| Crystal | Symmetry | Case | Functional | Remark | Result | observed |
|---|---|---|---|---|---|---|
| UH4C8O6 | P-1 | - | r2SCAN+rVV10 | - | layer thickness between outermost nuclei 3.35 Å; layer spacing in the crystal 4.34 Å; shortest contact between layers 2.31 Å | - |
| Cr4AgZnO8 | F-43m | - | r2SCAN+rVV10 | doubtful: the result may have an error that comes from the set-up or the analysis | largest spin moment on one atom 2.457 μB | - |
| Cu2CdSiSSe3 | Cm | - | PBEsol | - | bulk modulus 73 GPa | - |
| DyPtSb | F-43m | - | r²SCAN | - | largest shear thickness coupling k2 1.2 %; largest clamped film e31f 0.38 C/m²; largest harvesting figure 0.86 GPa | - |
| CuAu3Ga | P-1 | - | r²SCAN | - | bulk modulus 139 GPa | - |
| CsCu2OsCl8 | C2/m | - | r2SCAN+rVV10 | - | magnetisation 0.11 T; spin polarisation at Fermi level -100 % | - |
| Sc3Ni6Zn2In | Immm | - | HSE06 | - | calculated band gap 0.00 eV | - |
| TiSi2C3 | P3m1 | substitutional Hf impurity at the Ti site, 1 out of 9 | r²SCAN | - | calculated widest gap near the Fermi level 1.371 eV; calculated gap between filled and empty levels 1.371 eV | - |
| Er2CuGe6 | Amm2 | - | r²SCAN | - | field gradient Vzz (Cu) -0.95 ×10²¹ V/m²; field gradient's asymmetry (Cu) 0.32; quadrupole coupling size (Cu) 5.05 MHz; highest NQR line (Cu) 2.57 MHz | - |
| GdMoO4Cl | C2/m | - | r2SCAN+U | the magnetic order is undecided | largest atomic moment 6.88 μB; magnetisation 0.00 T; lead of parallel spins over the best other order 0.0 meV per magnetic atom | - |
| hexagonal potassium hexafluorogermanate | P63mc | - | r²SCAN | - | formation energy -3.00 eV per atom | K2GeF6 (P-3m1): formation enthalpy = -2603 kJ/mol (298 K) |
| Cs2Pt3S4 | Fmmm | at 300 K | r2SCAN+rVV10 | - | frequency below which heat is carried in 100 nm grains (50%) 72 cm-1; frequency below which heat is carried in 100 nm grains (90%) 150 cm-1 | - |
| Ni7UO2(BO4)2(BO3)2 | Pnnm | - | r2SCAN+U | - | elastic constant (C11) 323 GPa; elastic constant (C12) 120 GPa; elastic constant (C13) 128 GPa; elastic constant (C22) 250 GPa; elastic constant (C23) 125 GPa; elastic constant (C33) 301 GPa | - |
| RbBe2P3O10 | C2/c | - | r²SCAN | - | isochoric specific heat at 298 K 0.667 J/(g K) | - |
| Pnma SrY2O4(101) on F-43m AlP(110) | - | - | r2SCAN+rVV10 with HSE06 band edges | - | valence offset (film less substrate) -1.60 eV; conduction offset (film less substrate) 1.43 eV | - |
| Mn3Pt | P-4m2 | +4.5% equibiaxial strain in (100), other strain components zero | PBEsol+DMFT | - | largest lasting moment of a d shell in the paramagnet 3.506 μB; largest instantaneous moment of a d shell 3.679 μB | - |
| CaMo2O4 | Fd-3m | - | r2SCAN+U | - | bulk modulus 148 GPa | - |
| Hf2GaC | R3m | pressure: 6 GPa | r2SCAN+SOC | doubtful: the average over energy may be far from the value at the Fermi level itself, and can even change the other way | density of states within about 0.2 eV of the Fermi level 0.245 states/eV per atom | - |
| MgCu4Ag | F-43m | - | r²SCAN | - | states at the Fermi level 0.32 per eV per atom | - |
| SnMoO3 | Pc | - | r2SCAN+rVV10 | - | net magnetic moment 0.00 μB per atom | - |
| Ti3VB4 | Cm | uniaxial strain ε = +1.5% along [100] | SevenNet-l3i5 (machine-learned potential) | - | energy relative to the unstrained cell 1.832 meV/atom; uniaxial stress, positive in tension 3.851 GPa | - |
| gold(I) iodide (AuI) | P42/ncm | - | r2SCAN with spin–orbit coupling | - | undoped Seebeck coefficient with scattering by density of states (900 K) 615 μV/K | - |
| LaGe/diamond(110) interface | - | - | r2SCAN with HSE06 band edges | this method failed its lab check | electron barrier 4.00 eV; hole barrier 1.29 eV | - |
| Rb3TlV2O8 | P-3m1 | - | HSE06 | - | calculated least direct gap 4.06 eV; calculated band gap with spin-orbit coupling 4.07 eV; calculated least direct gap with spin-orbit coupling 4.07 eV | - |
| YbRu2Ir2Sb12 | C2/m | - | r²SCAN | - | volume 24.0 Å³ per atom | - |
| Ba4NbTaO9 | P63/m | random alloy | HSE06 | - | calculated band gap with spin-orbit coupling 5.32 eV; calculated gap bowing 0.25 eV | - |
| IGZO (InGaZnO4) | P2/m | Ga vacancy defect adjacent to a substitutional Al impurity at the Zn site, alloy with ordered site occupancy | PBE0 | the host may rearrange around Al_Zn–v_Ga(+1); Al_Zn–v_Ga(-2) can rearrange into a lower defect; Al_Zn–v_Ga can rearrange into a lower defect | transition level above valence band (+1/-2) 1.80 eV | - |
| Dy2OsB6 | Pbam | - | r²SCAN | - | permittivity at 633 nm (ε1) 14; permittivity at 633 nm (ε2) 14 | - |
| hafnium titanate (HfTiO4) | P-1 | substitutional Nb impurity at the Hf site | DD-RSH-CAM | - | zero phonon line (hole capture at charge 0) 4.16 eV; relaxation energy (hole capture at charge 0) 0.95 eV; mean phonon energy (hole capture at charge 0) 81 meV; lower bound on the Huang Rhys factor (hole capture at charge 0) 11.7; classical barrier to nonradiative capture (hole capture at charge 0) 2.71 eV; emission peak if radiative (hole capture at charge 0) 3.21 eV | - |
| Ru2IrGa3 | P4/mmm | - | r²SCAN | - | states at the Fermi level per eV per atom of its element (Ru 4d) 1.34; states at the Fermi level per eV per atom of its element (Ir 5d) 0.34; states at the Fermi level per eV per atom of its element (Ga 4s) 0.015; states at the Fermi level per eV per atom of its element (Ga 4p) 0.11 | - |
| Zn3Te2S | P3m1 | - | r2SCAN+rVV10 | - | net magnetic moment 0.00 μB per atom | - |
| C9H16ClCuNO8 | P-1 | - | r2SCAN+rVV10 | - | hole mass (at 15° from the normal to the ac plane) 16 m_e; hole mass (at 13° from a) 29 m_e | - |